Q: What does GGA-PBEsol give for MnCo$_2$Zn [#225]?
A: The elastic constant C$_{12}$ is 202.2 GPa, the elastic constant C$_{44}$ is 162.7 GPa, the largest local spin magnetic moment μ$_{spin}$ is 2.341 Bohr magnetons and the Poisson's ratio (Voigt–Reuss–Hill average) is 0.348.

Task: estimate the r2SCAN+rVV10 with HSE06 band edges result for Ca vacancy in CaAg2SiSe4 [I222] (in the growth that favours it most) (remark: Its formation energy is below zero at every Fermi level, so either the crystal takes up this defect in bulk, or a competing phase that would limit it isn't listed).
Answer: defect formation energy ΔH$_D$,q (q = 0, E$_F$ = E$_V$) -0.96 eV, defect formation energy ΔH$_D$,q (q = -1, E$_F$ = E$_V$) -0.94 eV and defect formation energy ΔH$_D$,q (q = -2, E$_F$ = E$_V$) -0.86 eV